Calculated properties

TaNb5InSb in P4mm, No. 99
functional: r2SCAN
magnetic moment: 0.00 μB per formula unit

HgNiF6 in R-3, No. 148
functional: r2SCAN
magnetic moment: 0.00 μB per formula unit

CoPt2Zn in P4/mmm, No. 123
functional: r2SCAN
magnetic moment: 0.00 μB per formula unit

La27Ir17Ga in P1, No. 1
functional: r2SCAN
remark: the magnetic order is undecided
magnetic moment: 1.61 μB per formula unit

Ag5In2O6 in P-31m
functional: r2SCAN
magnetic moment: 0.00 μB per formula unit

LaOTeSe2 in P4/nmm, No. 129
functional: r2SCAN+rVV10
magnetic moment: 0.00 μB per formula unit

FeMnPt4Ni4 in P4mm
functional: PBEsol
remark: not the ground state
magnetic moment: 8.77 μB per formula unit

LaGaAl3 in I4mm, No. 107
functional: r2SCAN
magnetic moment: 0.00 μB per formula unit

Sc2Mn3Al9 in Cmcm, No. 63
functional: r2SCAN
magnetic moment: 7.62 μB per formula unit

NbAuAl in P6_3/mmc, No. 194
functional: r2SCAN+rVV10
magnetic moment: 0.00 μB per formula unit

MoTiCr2N4 in P2/m, No. 10
functional: PBEsol
remark: another spin order may be lower
magnetic moment: 3.99 μB per formula unit

Re17Fe12 in I-43m, No. 217
functional: r2SCAN
remark: the magnetic order is undecided
magnetic moment: 30.78 μB per formula unit

Ta4CoAs in P4/mcc, No. 124
functional: r2SCAN+rVV10
magnetic moment: 0.00 μB per formula unit

V36Au12C25 in C2/m
functional: r2SCAN
magnetic moment: 0.00 μB per formula unit

Na2ZrSnTe4 in P2/c, No. 13
functional: r2SCAN+rVV10
magnetic moment: 0.00 μB per formula unit

GdNi2Ga10 in Cmcm
functional: PBE+U
remark: another spin order may be lower
magnetic moment: 7.12 μB per formula unit

AgIn2O4 in Fd-3m
functional: r2SCAN
magnetic moment: 1.00 μB per formula unit

2H-CuFeO2 in P63/mmc
functional: r2SCAN
magnetic moment: 0.00 μB per formula unit

Zn5CrNi2O8 in P4/mmm, No. 123
functional: HSE06
remark: another spin order may be lower
magnetic moment: 7.51 μB per formula unit

rutile MgF2 in P42/mnm
functional: r2SCAN+rVV10
magnetic moment: 0.00 μB per formula unit

Li4SnIrO6 in C2, No. 5
functional: r2SCAN
magnetic moment: 0.00 μB per formula unit

CrRuTe3 in Pm, No. 6
functional: r2SCAN+rVV10
remark: the magnetic order is undecided
magnetic moment: 3.46 μB per formula unit

Sr3Mg2CoO6 in C2, No. 5
functional: rev-vdW-DF2
remark: another spin order may be lower
magnetic moment: 3.0 μB per formula unit

Ba2CaPoO6 in C2/m, No. 12
functional: r2SCANh
magnetic moment: 0.00 μB per formula unit